Simulation summary

In4S3 (space group Pnnm), temperature: 600, carriers: holes, doping: 19 | r2SCAN meta-GGA | AMSET p-type PF_best/PF_worst at 600 K and the optimal doping for the best axis 3.7 | maximum p-type thermoelectric figure of merit at 600 K (assumed κL) 0.20 | valence-band deformation potential 2.7 eV | electronic dielectric constant supplied to AMSET 10.5